Computed values

Formula & Space group & Method & Softest optical mode frequency at q = 0 (negative if unstable) [1/cm] \\
\hline
Ti5Ga3 & Cmmm, No. 65 & DFT (PBEsol) & 15.05 \\